KNaLaNbO5 (space group P4/nmm), O vacancy, site 8j at 0.02 0.02 0.68 by r²SCAN with HSE06 band edges (remark: further charges may be stable) -> E(+2/+1) - E_VBM 3.46 eV, E_CBM - E(+2/+1) 1.61 eV, E(+1/0) - E_VBM 3.91 eV, E_CBM - E(+1/0) 1.16 eV
antimony selenoiodide (SbSeI) (space group Pnma, No. 62) by diffusion Monte Carlo on cohesion (with LDA's fixed nodes) -> diffusion Monte Carlo cohesive energy 2.476 eV atom⁻¹
Ba2MgO6Po (space group Fm-3m, No. 225) by r²SCAN shifted to the HSE06 gap -> n∞ 2.04, electronic dielectric constant 4.18, real refractive index (589 nm) 2.15, photon energy at which the direct absorption coefficient reaches 1 μm⁻¹ 2.52 eV, theoretical offset of the absorption onset above the band gap 0.50 eV, photon energy at which the direct absorption coefficient reaches 10 μm⁻¹ 3.47 eV
La4P2SeTe (space group P2/m, No. 10) by r²SCAN+rVV10 -> ε″ (interband, 0.5 eV) 7.4, ε″ (interband, 0.75 eV) 10, ε″ (interband, 1 eV) 4.9, ε″ (interband, 1.25 eV) 2.1, ε″ (interband, 1.5 eV) 1.2, ε″ (interband, 2 eV) 1.1
magnesium tetrafluoroborate (Mg(BF4)2) (space group C2/m, No. 12) by r²SCAN and r²SCAN+rVV10 -> ε(0) 3.6
famatinite Cu3S4Sb, 2p core orbital of copper, reference: copper, in space group 225 by r2SCAN -> electron binding energy with the Fermi level taken as zero 932.35 eV, core-level shift -0.35 eV, initial-state contribution to the core-level shift -0.81 eV, BE shift due to core-hole screening 0.46 eV
(C6H6O2)(C10H2N4) (space group P-1) by HSE06 -> theoretical direct band gap 1.67 eV, theoretical Eg (with SOC) 1.53 eV
NiRhTa4 (space group I422, No. 97) by r2SCAN -> nearest-neighbour Ni–Rh distance 2.50 Å, nearest-neighbour Ta–Ni distance 2.66 Å